Calculations on a neutral Y monovacancy in yttrium iridium silicide (Y2Ir6Si) (Fm-3m) (Y-rich) with r2SCAN yield a defect formation enthalpy ΔHf of 6.39 eV.
With rVV10, we obtain for a neutral Mo vacancy (next to 5 S and 1 Se) in Mo2Re2S7Se (Pm) (24-atom cell, from the pure elements) a defect formation enthalpy ΔHf of 3.66 eV.
Calculations on a neutral Nb monovacancy in niobium platinum germanide (NbPtGe) (P-6m2) (36-atom cell, from the pure elements) with PET-OMat-S (machine-learned potential) yield a defect formation enthalpy ΔHf of 0.49 eV.
Calculations on a neutral native W interstitial in ordered WS0.5Se1.5 (Imm2) (24-atom cell, from the pure elements) with OFR2 (remark: doubtful: it includes the strain energy of another functional's geometry) yield a defect formation enthalpy ΔHf of 4.49 eV.